DFT results

cubic Rb₂NaZnF₆ in Fm3̄m; HSE06; unit cell volume 618.4 Å³; number of formula units Z 4
monoclinic C₆H₂O₂F₄ in P2₁/c; r2SCAN+rVV10; unit cell volume 283.6 Å³; number of formula units Z 2; volume per atom 10.13 Å³
hexagonal Y₃ScB₈ in P6/mmm; r²SCAN; unit cell volume (Z = 1) 139.9 Å³
cubic GeHfO₃ in Pm3̄m; MACE-MPA-0 (machine-learned potential); unit cell volume (Z = 1) 69.08 Å³
hexagonal ordered Na₀.₅Li₀.₅S in P6̄m2; PBEsol+D3(BJ); unit cell volume 286.8 Å³; number of atoms in the cell 16; volume per atom 17.93 Å³
Y3AgAuIn in I4/mmm; SOGGA; unit cell volume 561.1 Å³; number of atoms in the cell 24; volume per atom 23.38 Å³
tetragonal Mg₄Pt₃Hg in P4/mmm; r²SCAN; unit cell volume (Z = 1) 131.9 Å³
monoclinic AsNO in Cc; rVV10; unit cell volume (12 atoms) 184.0 Å³
tetragonal barium zirconium oxide in I4/mcm; rVV10; unit cell volume 304.9 Å³; number of formula units Z 4
monoclinic Ag₂Te₃Se₄ in C2/c; r2SCAN+rVV10; unit cell volume 998.6 Å³; number of atoms in the cell 36; volume per atom 27.74 Å³
rhombohedral Sr₃As₂O₈ in R3̄m; rev-vdW-DF2; unit cell volume (hexagonal axes, 39 atoms) 550.0 Å³
cubic Co₃Ge in Pm3̄m; PET-OMat-S (machine-learned potential); unit cell volume (4 atoms) 45.43 Å³
trigonal GeSi₃O₈ in P3; r²SCAN; unit cell volume 193.8 Å³; number of formula units Z 1
CsCeCdSe3 in Cmcm; r2SCAN+rVV10; unit cell volume (Z = 4) 788.6 Å³; volume per atom 32.86 Å³
orthorhombic Y₃TiO₆ in Cmc2₁; r2SCAN+U; unit cell volume (40 atoms) 531.6 Å³; volume per atom 13.29 Å³
monoclinic Pt₂Au in C2/c; PET-OMat-S (machine-learned potential); unit cell volume 196.0 Å³; number of formula units Z 4
tetragonal Rb₄HfO₄ in P4̄2₁c; r²SCAN; unit cell volume (Z = 2) 399.1 Å³
tetragonal SrBi₂O₄ in I4₁; r²SCAN; unit cell volume 524.4 Å³; number of formula units Z 4
Y4PO4Cl in C2/m; GGA-PBE; unit cell volume 362.4 Å³; number of formula units Z 2; volume per atom 18.12 Å³
cubic Li₂TlIn in F4̄3m; GGA-PBE; unit cell volume 345.7 Å³; number of atoms in the cell 16
YPd5Ag2 in I4/mmm; r²SCAN; unit cell volume 266.4 Å³; number of formula units Z 2; volume per atom 16.65 Å³
tetragonal FePtNi₆ in P4/mmm; GGA-PBEsol; unit cell volume (8 atoms) 89.04 Å³
nickel; LDA; unit cell volume (4 atoms) 39.91 Å³
K4MgAsP in R3m; PET-OMat-S (machine-learned potential); unit cell volume (hexagonal axes) 808.6 Å³; number of atoms in the cell 21; volume per atom 38.50 Å³
orthorhombic Mo₂Pd₃ in Cmcm; EAM (force field); unit cell volume (20 atoms) 322.1 Å³
rhombohedral Cd₂In₂O₅ in R3m; MACE-MPA-0 (machine-learned potential); unit cell volume (hexagonal axes, 27 atoms) 414.2 Å³
triclinic LiIn(IO₃)₄ in P1̄; r2SCAN+rVV10; unit cell volume (Z = 1) 265.7 Å³
tetragonal Li₂EuGeS₄ in I4̄2m; PBE0; unit cell volume (16 atoms) 332.0 Å³; volume per atom 20.75 Å³
monoclinic silicon(IV) oxide in Cm; non-SCC DFTB (tight binding); unit cell volume 1262 Å³; number of atoms in the cell 72
rhombohedral Ba₂La₂MnW₂O₁₂ in R3̄m; r2SCAN+U; unit cell volume (hexagonal axes) 775.8 Å³; number of atoms in the cell 57
Tl2CuAuI6 in I4/mmm; r²SCAN; unit cell volume 753.9 Å³; number of formula units Z 2; volume per atom 37.70 Å³
InAlPAs in Pmm2; PBE+D3(BJ); unit cell volume (12 atoms) 288.3 Å³